Calculated properties

Calculations on LiRb2Cl3 (Cmcm, no. 63) with r2SCAN+rVV10 shifted to the HSE06 gap yield an onset of direct absorption at 1 per μm of 6.71 eV, a calculated onset above band gap of 0.13 eV, an onset of direct absorption at 10 per μm of 7.69 eV, a direct absorption at 589 nm of 0.00 per μm and an efficiency of an ideal solar cell 0.5 μm thick by direct absorption of 0.0 %.
With r2SCAN shifted to the HSE06 gap, we obtain for Ba3B4H12O3 (Cmc2_1, no. 36) an onset of direct absorption at 1 per μm of 6.42 eV, a calculated onset above band gap of 1.01 eV, an onset of direct absorption at 10 per μm of 7.41 eV, a direct absorption at 589 nm of 0.00 per μm and an efficiency of an ideal solar cell 0.5 μm thick by direct absorption of 0.0 %.
Calculations on Na2Pb2(CO3)3 (Amm2) with r2SCAN shifted to the HSE06 gap with spin–orbit coupling yield an onset of direct absorption at 1 per μm of 4.78 eV, a calculated onset above band gap of 0.30 eV, an onset of direct absorption at 10 per μm of 5.03 eV, a direct absorption at 589 nm of 0.00 per μm and an efficiency of an ideal solar cell 0.5 μm thick by direct absorption of 0.0 %.
With r2SCAN shifted to the HSE06 gap, we obtain for HfMgTeO6 (P-31c, no. 163) an onset of direct absorption at 1 per μm of 4.83 eV, a calculated onset above band gap of 0.09 eV, an onset of direct absorption at 10 per μm of 5.51 eV, a direct absorption at 589 nm of 0.00 per μm and an efficiency of an ideal solar cell 0.5 μm thick by direct absorption of 0.0 %.
With r2SCAN+U+rVV10 shifted to the HSE06 gap, we obtain for VBrCl (P3m1, no. 156) an onset of direct absorption at 1 per μm of 4.28 eV, a calculated onset above band gap of 0.07 eV, an onset of direct absorption at 10 per μm of 5.42 eV, a direct absorption at 589 nm of 0.00 per μm and an efficiency of an ideal solar cell 0.5 μm thick by direct absorption of 0.0 %.
With r2SCAN shifted to the HSE06 gap, we obtain for calcium pyrovanadate (Ca2V2O7) (P-1, no. 2) an onset of direct absorption at 1 per μm of 4.67 eV, a calculated onset above band gap of 0.11 eV, an onset of direct absorption at 10 per μm of 4.90 eV, a direct absorption at 589 nm of 0.00 per μm and an efficiency of an ideal solar cell 0.5 μm thick by direct absorption of 0.0 %.
With r2SCAN+U shifted to the HSE06 gap, we obtain for KNiPuF6 (P312) an onset of direct absorption at 1 per μm of 4.61 eV, a calculated onset above band gap of 0.79 eV, an onset of direct absorption at 10 per μm of 6.83 eV, a direct absorption at 589 nm of 0.00 per μm and an efficiency of an ideal solar cell 0.5 μm thick by direct absorption of 0.0 %.
With r2SCAN+rVV10 shifted to the HSE06 gap, we obtain for C16H17N (P2_1, no. 4) an onset of direct absorption at 1 per μm of 5.04 eV, a calculated onset above band gap of 0.06 eV, an onset of direct absorption at 10 per μm of 5.27 eV, a direct absorption at 589 nm of 0.00 per μm and an efficiency of an ideal solar cell 0.5 μm thick by direct absorption of 0.0 %.
Calculations on C4H8N3O3P (P2_1, no. 4) with r2SCAN+rVV10 shifted to the HSE06 gap yield an onset of direct absorption at 1 per μm of 3.49 eV, a calculated onset above band gap of 0.00 eV, an onset of direct absorption at 10 per μm of 4.21 eV, a direct absorption at 589 nm of 0.00 per μm and an efficiency of an ideal solar cell 0.5 μm thick by direct absorption of 1.3 %.
With r2SCAN shifted to the HSE06 gap, we obtain for Nd4Si2O7Se3 (I41/amd) (remark: 4f levels left out) an onset of direct absorption at 1 per μm of 3.39 eV, a calculated onset above band gap of 0.13 eV, an onset of direct absorption at 10 per μm of 3.74 eV, a direct absorption at 589 nm of 0.00 per μm and an efficiency of an ideal solar cell 0.5 μm thick by direct absorption of 1.7 %.
With r2SCAN shifted to the HSE06 gap, we obtain for Pb2Cd3Se4O12I2 (P2/c, no. 13) an onset of direct absorption at 1 per μm of 4.11 eV, a calculated onset above band gap of 0.14 eV, an onset of direct absorption at 10 per μm of 4.60 eV, a direct absorption at 589 nm of 0.00 per μm and an efficiency of an ideal solar cell 0.5 μm thick by direct absorption of 0.0 %.
With r2SCAN+rVV10 shifted to the HSE06 gap, we obtain for AuRbI2 (R-3m, no. 166) an onset of direct absorption at 1 per μm of 4.68 eV, a calculated onset above band gap of 0.52 eV, an onset of direct absorption at 10 per μm of 5.05 eV, a direct absorption at 589 nm of 0.00 per μm and an efficiency of an ideal solar cell 0.5 μm thick by direct absorption of 0.0 %.
Calculations on C16H19ClO2S (P-1, no. 2) with r2SCAN+rVV10 shifted to the HSE06 gap yield an onset of direct absorption at 1 per μm of 4.12 eV, a calculated onset above band gap of 0.02 eV, a direct absorption at 589 nm of 0.00 per μm and an efficiency of an ideal solar cell 0.5 μm thick by direct absorption of 0.0 %.
Calculations on Ba2PdPtO6 (P-3m1) with r2SCAN shifted to the HSE06 gap yield an onset of direct absorption at 1 per μm of 3.11 eV, a calculated onset above band gap of 0.25 eV, an onset of direct absorption at 10 per μm of 3.20 eV, a direct absorption at 589 nm of 0.00 per μm and an efficiency of an ideal solar cell 0.5 μm thick by direct absorption of 3.1 %.
With r2SCAN+rVV10 shifted to the HSE06 gap, we obtain for C13H17BCl2N2 (Cc, no. 9) an onset of direct absorption at 1 per μm of 4.95 eV, a calculated onset above band gap of 0.01 eV, an onset of direct absorption at 10 per μm of 5.01 eV, a direct absorption at 589 nm of 0.00 per μm and an efficiency of an ideal solar cell 0.5 μm thick by direct absorption of 0.0 %.
With r2SCAN+U+rVV10 shifted to the HSE06 gap, we obtain for HfMnBr6 (P-31c, no. 163) an onset of direct absorption at 1 per μm of 3.89 eV, a calculated onset above band gap of 0.03 eV, an onset of direct absorption at 10 per μm of 3.98 eV, a direct absorption at 589 nm of 0.00 per μm and an efficiency of an ideal solar cell 0.5 μm thick by direct absorption of 0.1 %.
Calculations on KTbC2O6 (C2/c, no. 15) with r2SCAN shifted to the HSE06 gap (remark: 4f levels left out) yield an onset of direct absorption at 1 per μm of 7.10 eV, a calculated onset above band gap of 0.89 eV, an onset of direct absorption at 10 per μm of 7.66 eV, a direct absorption at 589 nm of 0.00 per μm and an efficiency of an ideal solar cell 0.5 μm thick by direct absorption of 0.0 %.
Calculations on GdKGe2O6 (C2/c, no. 15) with r2SCAN shifted to the HSE06 gap yield an onset of direct absorption at 1 per μm of 5.72 eV, a calculated onset above band gap of 0.33 eV, an onset of direct absorption at 10 per μm of 6.49 eV, a direct absorption at 589 nm of 0.00 per μm and an efficiency of an ideal solar cell 0.5 μm thick by direct absorption of 0.0 %.
With r2SCAN shifted to the HSE06 gap, we obtain for Na5Gd4Si4O16F (I-4) an onset of direct absorption at 1 per μm of 6.57 eV, a calculated onset above band gap of 0.06 eV, an onset of direct absorption at 10 per μm of 6.86 eV, a direct absorption at 589 nm of 0.00 per μm and an efficiency of an ideal solar cell 0.5 μm thick by direct absorption of 0.0 %.
Calculations on EuCs2P4O12 (I-4, no. 82) with r2SCAN shifted to the HSE06 gap yield an onset of direct absorption at 1 per μm of 4.33 eV, a calculated onset above band gap of 1.16 eV, an onset of direct absorption at 10 per μm of 4.45 eV, a direct absorption at 589 nm of 0.00 per μm and an efficiency of an ideal solar cell 0.5 μm thick by direct absorption of 0.1 %.
With r2SCAN+U shifted to the HSE06 gap, we obtain for NiMoO4·H2O (C2/c) an onset of direct absorption at 1 per μm of 4.43 eV, a calculated onset above band gap of 0.08 eV, an onset of direct absorption at 10 per μm of 4.92 eV, a direct absorption at 589 nm of 0.00 per μm and an efficiency of an ideal solar cell 0.5 μm thick by direct absorption of 0.0 %.
With r2SCAN+rVV10 shifted to the HSE06 gap, we obtain for Ba3As2S7 (C2/c, no. 15) an onset of direct absorption at 1 per μm of 3.04 eV, a calculated onset above band gap of 0.04 eV, an onset of direct absorption at 10 per μm of 3.53 eV, a direct absorption at 589 nm of 0.00 per μm and an efficiency of an ideal solar cell 0.5 μm thick by direct absorption of 4.1 %.
Calculations on palmierite (lead potassium sulfate) with r2SCAN shifted to the HSE06 gap yield an onset of direct absorption at 1 per μm of 6.27 eV, a calculated onset above band gap of 0.21 eV, an onset of direct absorption at 10 per μm of 6.36 eV, a direct absorption at 589 nm of 0.00 per μm and an efficiency of an ideal solar cell 0.5 μm thick by direct absorption of 0.0 %.
Calculations on BiPbKCl6 (P-31c, no. 163) with r2SCAN+rVV10 shifted to the HSE06 gap yield an onset of direct absorption at 1 per μm of 4.62 eV, a calculated onset above band gap of 0.36 eV, an onset of direct absorption at 10 per μm of 4.90 eV, a direct absorption at 589 nm of 0.00 per μm and an efficiency of an ideal solar cell 0.5 μm thick by direct absorption of 0.0 %.